Computed values

HfN on 2.4 nm HfO2 and 0.5 nm SiO2, oxygen plane with 2 C and 1 N / PBEsol rigid separation / W_sep 8.71 J/m^2